With r2SCAN, we obtain for europium-151 Mössbauer spectra of EuIr3Ge7 (R-3c) a Eu Mössbauer isomer shift with respect to EuF3 of -7.5 mm/s, an eQV_zz(Eu) of 4.66 mm/s, a europium electric field gradient (Vzz) of 3.71 ×10²¹ V/m² and an EFG asymmetry parameter η at the Eu site of 0.00.